Simulation summary

With HSE06@PBE, we obtain for ZnAl₂O₄ spinel [Fd3̄m] (uniaxially strained by +1.6% along [001]) a theoretical minimum direct band gap of 5.907 eV.
Calculations on rock-salt HfC [Fm-3m] with GGA-PBEsol yield a maximum zone-centre phonon frequency ω_max of the modelled cell of 585.2 cm-1, a VRH Poisson's ratio of 0.202, a polycrystalline longitudinal elastic wave velocity vl of 6.268 km/s, a polycrystalline shear wave velocity of 3.830 km/s and a Debye temperature from elastic wave velocities of 546.9 K. When it is measured, the Poisson's ratio is 0.18 (cubic) and the Debye temperature is 549 K (calorimetric, per gram-atom basis, average or preferred value, low-temperature heat capacity).
With r²SCAN, we obtain for Fe₂RhPt [I4/mmm] a signed spin polarisation of the current (majority +, minority −) of 0.0 %, a minimum plasma frequency over all directions of 3.42 eV, a ħω_p (largest principal component) of 6.00 eV, a ρ0λ of 11.6 10⁻¹⁶ Ω m², a minimum ρλ over the transport axes of 6.5 10⁻¹⁶ Ω m² and a product of bulk resistivity and mean free path along the least favourable axis of 18.8 10⁻¹⁶ Ω m².
With r2SCAN+rVV10, we obtain for NaGaI₃Br [P2₁2₁2₁] a density ρ of 4.20 g/cm3, an energy relative to competing phases of 14 meV atom⁻¹ and a cohesive energy of 2.62 eV per atom.